Calculated properties

Ru3Pu5 (No. 140)
functional: DFT-r2SCAN
real permittivity ε′ at 633 nm: -2.4
imaginary part of the dielectric function at 633 nm: 31

Sn3AuPd4Sr2 (No. 115)
functional: DFT-r2SCAN
real permittivity ε′ at 633 nm: -8.3
imaginary part of the dielectric function at 633 nm: 8.6

Au3Ir2Ti3 (No. 189)
functional: DFT-r2SCAN
real permittivity ε′ at 633 nm: 4.5
imaginary part of the dielectric function at 633 nm: 25

RhCr3 (No. 223)
functional: DFT-r2SCAN
real permittivity ε′ at 633 nm: 4.9
imaginary part of the dielectric function at 633 nm: 28